First-principles data

At the r2SCAN+rVV10 level, orthorhombic LaInO3 [Pnma, no. 62] shows a unit-cell volume of 265.8 Å³ and a number of formula units Z of 4. According to PET-OMAD-S+D3(BJ) (machine-learned potential), CS2 [Pbcn, no. 60] has a unit-cell volume of 276.8 Å³ and a number of formula units Z of 4. At the GGA-PBEsol level, TaMoCS [P3m1, no. 156] shows a unit-cell volume (4 atoms) of 50.30 Å³. At the GGA-PBE level, FeAl intermetallic [Pm-3m, no. 221] shows a unit-cell volume (2 atoms) of 23.76 Å³ and a volume per atom of 11.88 Å³. According to optB88-vdW, WSeTe [P3m1, no. 156] has a unit-cell volume (Z = 1) of 72.81 Å³. According to PET-MAD-S 1.6 (machine-learned potential), WC-type VN [P-6m2] has a unit-cell volume of 17.09 Å³ and a number of atoms in the cell of 2. According to GGA-PBE, Sn2Sb2Se5 [Cm] has a unit-cell volume (Z = 2) of 527.0 Å³. According to rVV10, NiO8ICl [R3] has a unit-cell volume (hexagonal axes, Z = 3) of 468.3 Å³. At the WC level, AuCu3-type ScPd3 shows a unit-cell volume of 61.47 Å³ and a number of atoms in the cell of 4. According to PET-OMat-S (machine-learned potential), HgCd2S2Se [P3m1] has a unit-cell volume of 165.8 Å³, a number of atoms in the cell of 6 and a volume per atom of 27.64 Å³. According to EAM (force field), WPtAu intermetallic [P4/nmm, no. 129] (remark: doubtful: it relaxed to a cell whose proportions differ from the given one's by over 8%) has a unit-cell volume (Z = 2) of 98.96 Å³. At the r²SCAN level, SiO2N [Imma, no. 74] shows a unit-cell volume (32 atoms) of 454.7 Å³. At the r²SCAN level, Sc3TiPd4 intermetallic [Fmmm, no. 69] shows a unit-cell volume of 558.3 Å³ and a number of atoms in the cell of 32. According to MACE-MPA-0 (machine-learned potential), MgHg5S3Se3 [Pm, no. 6] has a unit-cell volume of 340.6 Å³ and a number of atoms in the cell of 12. At the HSE06+D3 level, CeRu2Si2 [I4/mmm] shows a unit-cell volume of 164.8 Å³ and a number of atoms in the cell of 10. At the r²SCAN level, Ca2Pb intermetallic [Pnma, no. 62] shows a unit-cell volume of 391.3 Å³ and a number of atoms in the cell of 12. At the GGA-PBE level, hcp Zr shows a unit-cell volume (2 atoms) of 46.79 Å³. At the r²SCAN level, L12 CrNi3 shows a unit-cell volume of 43.91 Å³, a number of formula units Z of 1 and a volume per atom of 10.98 Å³. At the SCAN level, magnesium tin nitride (MgSnN2) [P3m1, no. 156] shows a unit-cell volume (Z = 1) of 56.02 Å³. At the PET-OMat-S (machine-learned potential) level, CrMn2Fe intermetallic [Fm-3m, no. 225] shows a unit-cell volume (Z = 4) of 185.8 Å³. According to GGA-PBEsol, Cu3Al [P63/mmc] has a unit-cell volume (Z = 2) of 95.69 Å³ and a volume per atom of 11.96 Å³. According to r²SCAN, Sr2Au [P-3m1] has a unit-cell volume (Z = 1) of 127.0 Å³ and a volume per atom of 42.33 Å³. At the GGA-PBEsol level, iron pyrite (FeS2) shows a unit-cell volume (Z = 4) of 151.3 Å³. According to r2SCAN+rVV10, K4OBr2 [I4/mmm, no. 139] has a unit-cell volume (14 atoms) of 424.9 Å³. According to PET-OMAD-S (machine-learned potential), Nb3VC2N2 [R3m] has a unit-cell volume (hexagonal axes, Z = 3) of 246.8 Å³. According to SevenNet-0 (machine-learned potential), CaIr2In2 intermetallic [I4/mmm, no. 139] has a unit-cell volume of 222.4 Å³, a number of formula units Z of 2 and a volume per atom of 22.24 Å³. According to HSE, lithium lead lutetium fluoride (LiPbLuF6) [P-6, no. 174] has a unit-cell volume (9 atoms) of 116.6 Å³. At the DFT-LDA level, LiO8 [P-1] shows a unit-cell volume of 82.88 Å³ and a number of formula units Z of 1. At the HSE12 level, Sc3Sb2Te [P-3m1, no. 164] shows a unit-cell volume of 151.1 Å³ and a number of formula units Z of 1. At the DFT-LDA level, ZrTi4Te10 [P-3m1] shows a unit-cell volume of 385.5 Å³, a number of formula units Z of 1 and a volume per atom of 25.70 Å³. At the BEEF-vdW level, PdSiS [Pca21, no. 29] shows a unit-cell volume (Z = 4) of 204.4 Å³. According to r²SCAN, AlSbO3 [R-3, no. 148] has a unit-cell volume (hexagonal axes, Z = 6) of 443.4 Å³.